Task: estimate the DFT (PBEsol) result for Ag$_{3}$PSe$_{4}$ (Pmn2$_{1}$, #31).
Answer: calculated bandgap energy 0.34 eV

Q: What does r2SCAN+rVV10 give for Sr5Si2P6 (Pbam)?
A: The average on-site force constant of Sr is 83 N/m, the average on-site force constant of Si is 169 N/m and the average on-site force constant of P is 120 N/m.

Q: What does DFT (PBEsol) give for Pd$_{2}$Fe$_{7}$ (P$\bar{3}$1m, #162) (on the lattice of Co2Fe7)?
A: The magnetization M is 0.08 μB/atom.

Q: What does r2SCAN+rVV10 give for cubic Cs₂TlAgCl₆ (Fm3̄m)?
A: The shortest Tl–Cl distance is 2.61 Å, the shortest Ag–Cl distance is 2.64 Å and the shortest Cs–Cl distance is 3.72 Å.

Task: estimate the r2SCAN meta-GGA result for Y$_{3}$Cu (P4/mmm, #123).
Answer: Y 4d orbital occupancy per atom 2.1, centre of gravity of the occupied Y 4d states with respect to the Fermi energy -1.19 eV, Cu 3d orbital occupancy per atom 9.7 and centre of gravity of the occupied Cu 3d states with respect to the Fermi energy -3.10 eV

Task: estimate the DFT (PBEsol) result for Si$_{3}$GeC$_{6}$ (Cm, #8) (+1.5% biaxial strain in the (100) plane, other dimensions held).
Answer: lowest q = 0 optical phonon frequency ν$_{opt}$ (minus sign if imaginary) 145.3 cm-1

Task: estimate the HSE06 hybrid DFT result for PbSn3Te4 (Pm-3m).
Answer: calculated bandgap energy 0.21 eV

Task: estimate the r2SCAN meta-GGA result for BaSr$_{4}$Mg (P4/mmm, #123).
Answer: shortest Sr–Mg distance 3.64 Å, d$_{NN}$(Sr–Sr) 4.12 Å and d$_{NN}$(Ba–Ba) 4.24 Å

Task: estimate the r2SCAN meta-GGA result for MgZn$_{14}$Ga (Amm2, #38).
Answer: volume per atom 14.9 A^3/atom

Q: What does LAK give for Fe$_{3}$CoN$_{4}$ (P$\bar{4}$3m, #215) (+1.5% biaxial strain in the (001) plane, other dimensions held)?
A: The calculated bandgap energy is 0.00 eV.

Q: What does r2SCAN+rVV10 give for Ba4RhAgZn2 (P-6m2)?
A: The second-order elastic constant C$_{11}$ is 37.4 GPa, the second-order elastic constant C$_{12}$ is 23.6 GPa, the second-order elastic constant C$_{13}$ is 8.3 GPa, the second-order elastic constant C$_{33}$ is 23.1 GPa and the second-order elastic constant C$_{44}$ is 2.5 GPa.

Q: What does r2SCAN+U give for Ba3Mn2O6 (I4/mmm) (at 300 K)?
A: The frequency below which phonons contribute 50% of κ$_{L}$ in 100 nm grains is 76 cm-1 and the frequency below which phonons contribute 90% of κ$_{L}$ in 100 nm grains is 295 cm-1.

Q: What does r2SCAN meta-GGA give for TaNbRhCu (Pmmm)?
A: The ρλ figure of merit along the worst transport axis is 8.06 ×10⁻¹⁶ Ω m².

Task: estimate the r2SCAN meta-GGA result for LaRhSi$_{3}$ (I4mm, #107).
Answer: electrical resistivity along the a axis at 300 K 29 μΩ·cm and resistivity parallel to c at 300 K 32 μΩ·cm

Task: estimate the r2SCAN+U+rVV10 result for nickel sulfate (NiSO$_{4}$) (P2$_{1}$/m, #11) (at 300 K).
Answer: phonon frequency below which 50% of the heat is carried 66 cm-1 and phonon frequency below which 90% of the heat is carried 174 cm-1

Q: What does r2SCAN meta-GGA give for ZrRh$_{3}$Ge$_{2}$ (P6$_{3}$/mmc, #194)?
A: The abs(C$_{Q}$) for Ge is 32.8 MHz and the max. NQR freq. (Ge) is 5.46 MHz.